DFT results

compound, symmetry, functional, root-mean-square Fermi speed ⟨v_F²⟩^(1/2) [10⁵ m/s], plasma frequency along the a axis [eV], b-axis plasma frequency [eV], plasma energy along the c direction [eV]
cubic Cd3Ag, Fm-3m, r2SCAN, 17.01, 8.43, 8.43, 8.43
fluorite-type Ga2Au, -, r2SCAN, 12.39, 7.81, 7.81, 7.81